Simulation summary

According to r2SCAN+U, the (1 0 0) surface of monoclinic Al<sub>4</sub>B<sub>2</sub>CoO<sub>10</sub> (P2<sub>1</sub>/c, no. 14) (terminated by a half-occupied layer of Co, with O beneath) has an on-site magnetic moment μ of the outermost Co atoms of 2.42 μB.
According to r2SCAN, the (100) surface of BaCu(SeO3)2 (C2/c) (ending in O over Se) has an on-site magnetic moment μ of the outermost Cu atoms of 0.66 μB.
At the r2SCAN level, the (101) surface of GdAu2Si2 (I4/mmm) (ending in half a plane of Gd over Au) shows an on-site magnetic moment μ of the outermost Gd atoms of 7.12 μB.
At the r2SCAN+U level, the (10-10) surface of FePtSbO6 (P-31c) (ending in PtO2 (out of PtSbO4) over SbO2 (out of PtSbO4) and Fe2O4) shows an on-site magnetic moment μ of the outermost Fe atoms of 3.79 μB.
According to r2SCAN, the (110) facet of MnInCr₄S₈ (F4̄3m, No. 216) (terminated by a half layer of S, with Cr, a half layer of S and MnInCr₂S₄ beneath) has an on-site magnetic moment μ of the outermost Cr atoms of 2.49 μB and an on-site magnetic moment μ of the outermost Mn atoms of 4.15 μB.
According to r2SCAN, the (001) surface of BiMnS2Cl (Pnma) (ending in Mn over S) has an on-site magnetic moment μ of the outermost Mn atoms of 4.14 μB.
According to r2SCAN, the (0 1 0) surface of monoclinic Ag<sub>2</sub>F<sub>6</sub>La (C2/m, no. 12) (Ag2F6La-terminated, with Ag2F6La beneath) has an on-site magnetic moment μ of the outermost Ag atoms of 0.28 μB.
At the r2SCAN+rVV10 level, the (105) surface of Y2CoC (Immm) (ending in Y over CoC) shows an on-site magnetic moment μ of the outermost Co atoms of 0.51 μB.
At the r2SCAN level, the (1 0 0) surface of tetragonal CaMnSn (P4/nmm, no. 129) (terminated by a half-occupied layer of CaMnSn, with CaMnSn beneath) shows an on-site magnetic moment μ of the outermost Mn atoms of 3.93 μB.
At the r2SCAN level, the (10-10) surface of hexagonal AlSc<sub>2</sub> (P6<sub>3</sub>/mmc, no. 194) (terminated by a half-occupied layer of Sc, with ScAl beneath) shows an on-site magnetic moment μ of the outermost Sc atoms of 0.22 μB.
According to r2SCAN, the (0 1 1) surface of orthorhombic CoMn<sub>3</sub> (Immm, no. 71) (terminated by a half-occupied layer of Mn, with Mn and Co beneath) has an on-site magnetic moment μ of the outermost Mn atoms of 3.99 μB and an on-site magnetic moment μ of the outermost Co atoms of 1.69 μB.
At the r2SCAN level, the (0001) surface of hexagonal PoTi (P6<sub>3</sub>/mmc, no. 194) (terminated by a half-occupied layer of Po, with Ti beneath) shows an on-site magnetic moment μ of the outermost Ti atoms of 0.45 μB.